Crystal	Symmetry	Method	Result
tetragonal Eu2Sc2Ge2O	I4/mmm, #139	r²SCAN	μ0M 1.08 T; spin polarization at the Fermi level 28 %
tetragonal K4PtO4	I4/m, #87	r²SCAN	μ0M 0.14 T; spin polarization at the Fermi level -100 %
monoclinic Ca3F7	C2/m, #12	r²SCAN	μ0M 0.092 T
orthorhombic La6GeSi2	Immm, #71	r²SCAN	μ0M 0.056 T; spin polarization at the Fermi level 24 %
orthorhombic Hf8Co3Cu	C222, #21	r²SCAN	μ0M 0.055 T; spin polarization at the Fermi level -3 %
monoclinic Fe3CoGa	Cm, #8	r²SCAN	μ0M 1.86 T; spin polarization at the Fermi level -26 %
trigonal RbCd(SO4)2	P-3, #147	r²SCAN	μ0M 0.063 T; spin polarization at the Fermi level -100 %
trigonal K3LiMn2Cl9	P-3m1, #164	r²SCAN+U	μ0M 0.29 T; spin polarization at the Fermi level 100 %
tetragonal CoNi6Al	P4/mmm, #123	r²SCAN	μ0M 0.72 T; spin polarization at the Fermi level -63 %
MnNpBr5	C2/c	r²SCAN+U	μ0M 0.39 T
rhombohedral TaV3Ru4	R-3m, #166	r²SCAN	μ0M 0.33 T; spin polarization at the Fermi level 61 %
monoclinic La6Zn2C	P2_1/c, #14	r²SCAN	μ0M 0.015 T; spin polarization at the Fermi level -3 %
tetragonal Ti2CoIr	P4/mmm, #123	r²SCAN	μ0M 0.36 T; spin polarization at the Fermi level 67 %
cubic HfTiIrCu	F-43m, #216	r²SCAN	μ0M 0.016 T; spin polarization at the Fermi level -2 %
monoclinic KMnCrCl5	C2/c, #15	r²SCAN+U+rVV10	μ0M 0.056 T
monoclinic RaUBr6	Cc, #9	r²SCAN+rVV10	μ0M 0.075 T
orthorhombic CrFe2Ni6	Fmmm, #69	r²SCAN	μ0M 0.69 T; spin polarization at the Fermi level -64 %
tetragonal Li4CuV5O15Cl	P4, #75	r²SCAN+U	μ0M 0.032 T
monoclinic Pd4Pt3Zn	C2/m, #12	r²SCAN	μ0M 0.10 T; spin polarization at the Fermi level -29 %
monoclinic K2AgU2Se6	C2/m, #12	r²SCAN+rVV10	μ0M 0.10 T
cubic Ba2MnUO6	Fm-3m, #225	r²SCAN+U	μ0M 0.38 T
monoclinic CaLa2VO6	P2_1/c, #14	r²SCAN+U	μ0M 0.087 T
Ti9C4O2	P-3c1	r²SCAN	μ0M 0.052 T; spin polarization at the Fermi level -16 %
tetragonal YZrSn	P4/nmm, #129	r²SCAN	μ0M 0.021 T; spin polarization at the Fermi level -20 %
orthorhombic Yb2Os2O7	Imma, #74	r²SCAN	μ0M 0.18 T; spin polarization at the Fermi level -100 %
tetragonal EuLuPd2	P4/mmm, #123	r²SCAN	μ0M 0.96 T; spin polarization at the Fermi level 28 %
trigonal KCdNpCl6	P-31c, #163	r²SCAN+U	μ0M 0.16 T
tetragonal BaCu4O4	P4/nbm, #125	r²SCAN	μ0M 0.18 T; spin polarization at the Fermi level -95 %
olivine MnPO4	-	r²SCAN+U	μ0M 0.70 T
orthorhombic Sc12Ni5Bi	Immm, #71	r²SCAN	μ0M 0.048 T; spin polarization at the Fermi level 12 %
CuPdP2O7	C2/c	r²SCAN+U	μ0M 0.087 T
hexagonal Y8Pt	P-62m, #189	r²SCAN	μ0M 0.048 T; spin polarization at the Fermi level -18 %